{"compound": "CaZnSSe", "space_group": "Pmm2", "method": "PBEsol", "unit-cell volume (4 atoms) [Å³]": 103.8}
{"compound": "Ti₂Ru₂CoCuAl₂", "space_group": "P-4m2", "method": "PET-OMat-S (machine-learned potential)", "unit cell volume [Å³]": 108.4, "number of atoms in the cell": 8}
{"compound": "Mg₄S₃Te", "space_group": "P3m1", "method": "r²SCAN", "unit cell volume [Å³]": 200.4, "number of formula units Z": 1}
{"compound": "Nb₄BSe₅", "space_group": "C2/m", "method": "r²SCAN", "unit cell volume [Å³]": 394.8, "number of atoms in the cell": 20}
{"compound": "Cr₂N", "space_group": "P-31m", "method": "BLYP", "cell volume [Å³]": 92.43, "number of formula units Z": 3, "volume per atom [Å³]": 10.27}
{"compound": "Mn₆RuPdN₂", "space_group": "P4/mmm", "method": "SevenNet-0 (machine-learned potential)", "conventional cell volume [Å³]": 112.7, "number of atoms in the cell": 10}
{"compound": "Ti₃Mo₃Ge₂Si", "space_group": "P-62m", "method": "HSE06", "unit cell volume (Z = 1) [Å³]": 137.1}
{"compound": "NbCo2Ge", "space_group": "Fm-3m", "method": "MACE-MPA-0 (machine-learned potential)", "cell volume V (Z = 4) [Å³]": 207.2}
{"compound": "AuAg", "space_group": "Pm", "method": "EAM (force field)", "conventional cell volume [Å³]": 101.0, "number of atoms in the cell": 6, "volume per atom [Å³]": 16.83}
{"compound": "Y2C electride", "space_group": "R-3m", "method": "BEEF-vdW", "unit cell volume (hexagonal axes, Z = 3) [Å³]": 206.2, "volume per atom [Å³]": 22.91}
{"compound": "La₄AsTe₃", "space_group": "Cmmm", "method": "LDA", "cell volume V (Z = 2) [Å³]": 495.2}
{"compound": "Al2SeS", "space_group": "P-6m2", "method": "r²SCAN+rVV10", "volume of the unit cell [Å³]": 186.8, "number of atoms in the cell": 8, "volume per atom [Å³]": 23.35}